DFT results

Within r²SCAN with HSE06's shift, amorphous Ge–Sb–Se (27 at.% Ge, 41 at.% Sb and 32 at.% Se) (remark: a learned potential made the glass) is found to have a refractive index n at λ = 1550 nm of 4.695.
amorphous Si5Te77Se18 was studied in r²SCAN with HSE06's shift (remark: a learned potential made the glass), where its refractive index n at λ = 1550 nm equals 4.460.
amorphous Ge30Ga7Te63 was studied in r²SCAN with HSE06's shift (remark: a learned potential made the glass), where its refractive index n at λ = 1550 nm equals 3.968.
Within r²SCAN with HSE06's shift, amorphous Sb–Se (42 at.% Sb and 58 at.% Se) (remark: a learned potential made the glass) is found to have a refractive index n at λ = 1550 nm of 3.423.
Within r²SCAN with HSE06's shift, amorphous Ga–Te–Se (8 at.% Ga, 56 at.% Te and 36 at.% Se) (remark: a learned potential made the glass) is found to have a refractive index n at λ = 1550 nm of 4.147.